DFT results

compound & space group & case & experiment & functional & result \\
\hline
Ca7GeN6 & Pbcn & - & - & DFT-HSE06 & theoretical E$_g$ (direct) 2.78 eV; theoretical electronic band gap E$_g$ with SOC included 2.79 eV \\
SrMgIn$_2$ & No. 63 & - & - & DFT-r2SCAN & zz component of the Sr electric-field-gradient tensor in its principal axis system 2.26 ×10²¹ V/m²; quadrupole asymmetry parameter for strontium 0.23; Sr NQCC (absolute value) 16.7 MHz; highest pure quadrupole resonance frequency of strontium 2.77 MHz; zz component of the Mg electric-field-gradient tensor in its principal axis system 0.14 ×10²¹ V/m²; quadrupole asymmetry parameter for magnesium 0.64 \\
La$_2$SeF$_2$Cl$_2$ & No. 166 & under uniaxial strain of -1.2% in the [1$\bar{1}$00] direction & - & r²SCAN+D3(BJ) & lowest optical phonon frequency at Γ (imaginary shown as negative) 55.18 cm⁻¹ \\
Cu$_6$CdO$_8$ & No. 225 & - & - & DFT-r2SCAN & theoretical band gap 0.00 eV \\
Tl2ThSe3 & C2/m & - & - & r²SCAN+rVV10 shifted to the HSE06 gap & refractive index approximately perpendicular to (001) at a wavelength of 589 nm 3.07; n$_b$(589 nm) 3.10; principal refractive index at 589 nm (4° from a) 3.11 \\
Nb$_2$Cr$_3$Mn & No. 166 & - & - & DFT-r2SCAN & unscreened Drude ħω_p 3.59 eV; energy of the lowest plasmon mode 10.21 eV; solar absorptance α$_s$ (opaque) 39 %; luminous transmittance of a 10 nm thick film 12 %; average imaginary part of the interband relative permittivity (800–2500 nm) 44 \\
UO$_2$ & No. 225 & - & bulk modulus 213 GPa (ceramic, 298 K, extrapolated to zero porosity) & revPBE & K$_0$ 188 GPa \\
YbPdIn$_2$ & No. 63 & (100) slab, top layer YbPdIn$_2$, then YbPdIn$_2$ & - & DFT-r2SCAN & scalar surface stress ½ Tr f (positive if tensile) 0.8 N/m \\
CsCuIBr$_6$ & No. 1 & - & - & r²SCAN+rVV10 & Cu NQCC (absolute value) 61.2 MHz; highest pure quadrupole resonance frequency of copper 31.5 MHz; zz component of the I electric-field-gradient tensor in its principal axis system -150 ×10²¹ V/m²; quadrupole asymmetry parameter for iodine 0.19; I NQCC (absolute value) 2491 MHz; highest pure quadrupole resonance frequency of iodine 742 MHz \\
YTeF & No. 129 & - & - & r²SCAN+rVV10 & avg. on-site spring constant k of Y 115 N/m; avg. on-site spring constant k of Te 116 N/m; avg. on-site spring constant k of F 63 N/m \\
CuNiAuO$_4$ & No. 74 & - & - & r²SCAN+U & volume per atom 11.1 Å3/atom \\
Ta$_2$V$_4$Ge$_3$C$_3$ & No. 15 & - & - & DFT-r2SCAN & Ge 4p orbital occupancy per atom 2.9; germanium 4p band centre (filled states only, Fermi level at zero) -3.87 eV; C 2p orbital occupancy per atom 3.3; carbon 2p band centre (filled states only, Fermi level at zero) -4.87 eV \\
NbBS & P-3m1 & - & - & r²SCAN+rVV10 & absorptive part of the interband relative permittivity at 0.5 eV 29; absorptive part of the interband relative permittivity at 0.75 eV 31; absorptive part of the interband relative permittivity at 1 eV 18; absorptive part of the interband relative permittivity at 1.25 eV 8.8; absorptive part of the interband relative permittivity at 1.5 eV 8.1; absorptive part of the interband relative permittivity at 2 eV 10 \\
BaMg$_3$Ag$_2$ & No. 191 & - & - & r²SCAN, with independent particles & film k at 365 nm 2.32; Re(ñ) of the film at 365 nm 0.87 \\
BiInO4 & P2/c & (010) surface, ending in 2 O over In & - & DFT-r2SCAN & displacement of surface oxygen atoms away from the middle of the slab 0.04 Å \\
Ti$_3$RhC$_2$ & No. 194 & - & - & DFT-r2SCAN & zz component of the Rh electric-field-gradient tensor in its principal axis system 14.7 ×10²¹ V/m²; quadrupole asymmetry parameter for rhodium 0.00; zz component of the C electric-field-gradient tensor in its principal axis system 0.31 ×10²¹ V/m²; quadrupole asymmetry parameter for carbon 0.00 \\